Nd3CuGeS7 (space group P63) / DFT (r2SCAN) / n(S 3p) per atom summed over filled states: 4.7 / normalized first moment of the occupied S 3p projected density of states about the VBM: -2.57 eV
PtLa2O4 (space group Cmce, no. 64) / DFT (r2SCAN) / n(O 2p) per atom summed over filled states: 4.8 / normalized first moment of the occupied O 2p projected density of states about the VBM: -2.78 eV
Rb2WOCl5 (space group I4mm) / r2SCAN+U+rVV10 / n(Rb 4p) per atom summed over filled states: 6.0 / normalized first moment of the occupied Rb 4p projected density of states about the VBM: -9.26 eV / n(W 5d) per atom summed over filled states: 3.6 / normalized first moment of the occupied W 5d projected density of states about the VBM: -3.86 eV / n(O 2p) per atom summed over filled states: 4.6 / normalized first moment of the occupied O 2p projected density of states about the VBM: -3.57 eV
Bi2OSe2 (space group P4/nmm) / r2SCAN+rVV10 / n(Bi 6s) per atom summed over filled states: 1.9 / normalized first moment of the occupied Bi 6s projected density of states about the VBM: -9.87 eV / n(Bi 6p) per atom summed over filled states: 1.8 / normalized first moment of the occupied Bi 6p projected density of states about the VBM: -3.61 eV / n(O 2p) per atom summed over filled states: 4.9 / normalized first moment of the occupied O 2p projected density of states about the VBM: -3.48 eV
GaVMn2 (space group P4/mmm, no. 123) / DFT (r2SCAN) / n(Mn 3d) per atom summed over filled states: 5.7 / barycentre of the filled part of the Mn 3d band referenced to the Fermi energy: -2.88 eV / n(V 3d) per atom summed over filled states: 3.9 / barycentre of the filled part of the V 3d band referenced to the Fermi energy: -2.20 eV / n(Ga 4s) per atom summed over filled states: 1.2 / barycentre of the filled part of the Ga 4s band referenced to the Fermi energy: -7.56 eV
MoTl2RbF6 (space group P2_1/c, no. 14) / r2SCAN+U / n(Mo 4d) per atom summed over filled states: 3.9 / normalized first moment of the occupied Mo 4d projected density of states about the VBM: -2.37 eV / n(F 2p) per atom summed over filled states: 5.6 / normalized first moment of the occupied F 2p projected density of states about the VBM: -4.17 eV
PbCsBrF2 (space group Cmcm, no. 63) / DFT (r2SCAN) / n(Br 4p) per atom summed over filled states: 5.7 / normalized first moment of the occupied Br 4p projected density of states about the VBM: -0.39 eV / n(F 2p) per atom summed over filled states: 5.6 / normalized first moment of the occupied F 2p projected density of states about the VBM: -3.16 eV
HgCaP2O7 (space group P-1, no. 2) / DFT (r2SCAN) / n(Hg 5d) per atom summed over filled states: 9.9 / normalized first moment of the occupied Hg 5d projected density of states about the VBM: -4.53 eV / n(P 3p) per atom summed over filled states: 1.1 / normalized first moment of the occupied P 3p projected density of states about the VBM: -5.36 eV / n(O 2p) per atom summed over filled states: 5.1 / normalized first moment of the occupied O 2p projected density of states about the VBM: -3.04 eV